Simulation summary

Q: What does DFT-r2SCAN give for NaAg<sub>2</sub>HCl<sub>4</sub> [No. 42]?
A: The average net Bader charge per Na atom is 0.88 e, the average net Bader charge per Ag atom is 0.62 e, the average net Bader charge per H atom is 0.42 e and the average net Bader charge per Cl atom is -0.64 e.

Q: What does DFT-r2SCAN give for W2Co3Rh3 [P-6m2]?
A: The magnetic moment per atom is 0.00 μB per atom.

Task: estimate the DFT-r2SCAN result for BaPdPtO<sub>6</sub> [No. 149] (for T = 300 K).
Answer: median phonon group velocity (heat-carrying modes, κ<sub>max</sub> direction) 1.8 km s⁻¹ and median heat-carrier lifetime in the most thermally conductive direction 8.1 ps

Q: What does r2SCAN with HSE06 band edges give for an O-for-P substitution (O<sub>P</sub>) in Ca<sub>3</sub>Al<sub>2</sub>P<sub>4</sub> [No. 15] (8f site at (0.16, 0.09, 0.94), most favorable growth conditions for the defect) (remark: further charges may be stable)?
A: The formation energy (E<sub>F</sub> = E<sub>g</sub>/2) is 1.04 eV.

Q: What does DFT-r2SCAN give for BaSrGeO<sub>4</sub> [No. 11]?
A: The bulk elastic modulus is 58 GPa.

Q: What does DFT-r2SCAN give for TaFeAs [F-43m]?
A: The C11 is 365 GPa and the C12 is 136 GPa.

Task: estimate the DFT-r2SCAN result for BiCdS2Br [C2/m] (at 300 K).
Answer: third-order force as a percentage of the second-order force for classical thermal displacements 20, percentage share of four-phonon interactions in the scattering of heat-conducting phonons 13 and percentage of lattice thermal conductivity from wave-like tunnelling 20

Task: estimate the DFT-r2SCAN result for RbCu<sub>3</sub>S<sub>2</sub> [No. 12].
Answer: DOS effective mass m<sub>d</sub>* of the conduction band 0.29 mₑ, N<sub>c</sub> at 300 K 3.9e+18 per cm³, energy separation to the next conduction band 0.64 eV, effective hole mass 0.85 mₑ, valence-band density-of-states effective mass 2.8 mₑ and VB effective density of states at 300 K 1.2e+20 per cm³

Q: What does DFT-r2SCAN give for SrPd4Sn4 [I4/m]?
A: The reflectivity at 450 nm is 58 %, the reflectivity at 550 nm is 62 %, the reflectivity at 633 nm is 63 % and the reflectivity at 650 nm is 63 %.

Q: What does DFT-r2SCAN give for ScCrC<sub>2</sub> [No. 194]?
A: The magnetic moment per atom is 0.00 μB per atom.

Task: estimate the DFT-r2SCAN result for BaLa<sub>2</sub>MnS<sub>5</sub> [No. 140].
Answer: VB1–VB2 splitting in the spin channel of the VBM 0.00 eV

Q: What does DFT-r2SCAN give for tetragonal SmAu2Si2 [I4/mmm]?
A: The modulus of rigidity is 54.2 GPa, the Young's modulus (Y) is 142 GPa, the Poisson's ratio is 0.31, the crystallographic density D<sub>x</sub> is 10.7 g/cm³, the bulk modulus of elasticity is 124 GPa and the universal anisotropy factor A<sub>U</sub> is 0.53.

Task: estimate the r2SCAN+rVV10 and r2SCAN result for Al<sub>3</sub>AsTe<sub>3</sub> [No. 8].
Answer: C46 6.4 GPa

Q: What does r2SCAN+SOC give for CuS2F [C2221] (remark: The undoped crystal's own electrons and holes change the coefficient by 10 μV/K or more up to 10²¹ per cm³ at 300 K, up to 10²¹ at 600 K and up to 10²¹ at 900 K, and the second set's often at heavier doping and lower temperature too. Those values, of which some even have their sign reversed, hang on the overlap, and on giving electrons and holes the same relaxation time. r2SCAN can close a real gap. HSE06 gives these bands no gap)?
A: The intrinsic electrical conductivity divided by the relaxation time at 300 K is 87 ×10¹⁸ per Ω m s, the intrinsic electrical conductivity divided by the relaxation time at 600 K is 88 ×10¹⁸ per Ω m s and the intrinsic electrical conductivity divided by the relaxation time at 900 K is 89 ×10¹⁸ per Ω m s.

Q: What does r2SCAN+rVV10 give for C<sub>6</sub>H<sub>9</sub>N<sub>5</sub>O<sub>4</sub> [No. 2]?
A: The C11 is 64.3 GPa, the C12 is 13.2 GPa, the C13 is 15.6 GPa, the C22 is 25.6 GPa, the C23 is 13.0 GPa and the C33 is 33.9 GPa.

Task: estimate the DFT-r2SCAN result for La2ScPt7P3 [I-4m2].
Answer: 5d orbital population per Pt atom (occupied states) 8.9, Pt 5d-band center vs. E<sub>F</sub> (occupied states) -3.93 eV, 3p orbital population per P atom (occupied states) 3.6 and P 3p-band center vs. E<sub>F</sub> (occupied states) -5.00 eV

Task: estimate the DFT-r2SCAN result for La<sub>2</sub>GeSi<sub>3</sub> [No. 69].
Answer: germanium electric field gradient (V<sub>zz</sub>) -10.6 ×10²¹ V/m², germanium electric field gradient (EFG) asymmetry parameter 0.16, magnitude of C<sub>Q</sub>(Ge) 50.1 MHz and highest nuclear quadrupole resonance frequency of germanium 8.33 MHz

Task: estimate the PBE0 result for Cs<sub>2</sub>SO<sub>4</sub> (cesium sulfate) [No. 62].
Answer: E<sub>f</sub> -1.95 eV/atom
When Cs2SO4 (Pnma) is measured, the formation enthalpy is -1443 kJ/mol (298 K).

Q: What does r2SCAN+rVV10 give for hexagonal boron nitride (+3% shear, axes [11-20] and [1-100])?
A: The frequency of the lowest Γ-point optical mode (negative values denote imaginary frequencies) is 50.34 1/cm.

Q: What does DFT-r2SCAN give for Ti<sub>2</sub>Ta<sub>3</sub>V<sub>3</sub>O<sub>16</sub> [No. 1] (remark: without LO-TO splitting)?
A: The ω<sub>max</sub>(Γ) is 850 1/cm.

Task: estimate the DFT-r2SCAN result for La<sub>2</sub>MnIr<sub>4</sub>Ge<sub>3</sub> [No. 115].
Answer: modulus of rigidity 48.9 GPa, Young's modulus (Y) 133 GPa, Poisson's ratio 0.36, crystallographic density D<sub>x</sub> 11.7 g/cm³, bulk modulus of elasticity 154 GPa and universal anisotropy factor A<sub>U</sub> 0.25

Task: estimate the DFT-r2SCAN result for Sc3Au4Zn2Ga2 [P-3m1].
Answer: 4s orbital population per Ga atom (occupied states) 1.3, Ga 4s-band center vs. E<sub>F</sub> (occupied states) -7.00 eV, 4p orbital population per Ga atom (occupied states) 2.8 and Ga 4p-band center vs. E<sub>F</sub> (occupied states) -3.15 eV

Task: estimate the PET-OMat-S (machine-learned potential) result for MgIn<sub>2</sub>Hf<sub>3</sub>Ir<sub>6</sub> [No. 71].
Answer: average volume per atom 16.9 Å³/atom

Q: What does rev-vdW-DF2 give for HfSn2S2Se4 [Cm] (+1.6% uniaxial strain along [010])?
A: The energy relative to the unstrained structure is 1.922 meV atom⁻¹ and the σ<sub>uniaxial</sub> (tensile > 0) is 1.544 GPa.

Q: What does DFT-r2SCAN give for Y<sub>5</sub>P<sub>4</sub>O [No. 79]?
A: The phosphorus electric field gradient (V<sub>zz</sub>) is 0.66 ×10²¹ V/m², the phosphorus electric field gradient (EFG) asymmetry parameter is 0.55, the oxygen electric field gradient (V<sub>zz</sub>) is -2.55 ×10²¹ V/m², the oxygen electric field gradient (EFG) asymmetry parameter is 0.00, the magnitude of C<sub>Q</sub>(O) is 1.58 MHz and the highest nuclear quadrupole resonance frequency of oxygen is 0.474 MHz.

Q: What does DFT-r2SCAN give for a (20-21) slab of Nb<sub>4</sub>GaC<sub>3</sub> [No. 194]?
A: The γ<sub>surf</sub> is 2.40 J m-2.

Q: What does DFT-r2SCAN give for MgCm<sub>2</sub>IrO<sub>6</sub> [No. 14]?
A: The Cm local moment m<sub>Cm</sub> is 6.36 μB and the Ir atomic magnetic moment μ(Ir) is -0.40 μB.

Task: estimate the DFT-r2SCAN result for SrCoS<sub>2</sub>O<sub>8</sub> [No. 12] (in the BaCoS<sub>2</sub>O<sub>8</sub> lattice).
Answer: frequency of the lowest Γ-point optical mode (negative values denote imaginary frequencies) -40.47 1/cm

Task: estimate the DFT-r2SCAN result for CoGa<sub>2</sub>S<sub>4</sub> (cobalt thiogallate) [No. 121].
Answer: DOS effective mass m<sub>d</sub>* of the conduction band 4.1 mₑ, N<sub>c</sub> at 300 K 2.1e+20 per cm³, gap to the next-higher conduction band in the same spin channel 0.00 eV, effective hole mass 3.7 mₑ, valence-band density-of-states effective mass 5.9 mₑ and VB effective density of states at 300 K 3.6e+20 per cm³

Task: estimate the DFT-r2SCAN result for TiCuPtAl [F-43m].
Answer: theoretical E<sub>g</sub> 0.00 eV

Q: What does TPSS give for LuAgPb [P63mc]?
A: The electronic density of states near the Fermi level (within about 0.2 eV) is 0.177 states/eV per atom.

Task: estimate the r2SCAN+rVV10 result for Cs3K2AuAs2 [R-3m].
Answer: DOS effective mass m<sub>d</sub>* of the conduction band 0.29 mₑ, N<sub>c</sub> at 300 K 3.9e+18 per cm³, energy separation to the next conduction band 0.00 eV, effective hole mass 1.4 mₑ, valence-band density-of-states effective mass 7.3 mₑ and VB effective density of states at 300 K 4.9e+20 per cm³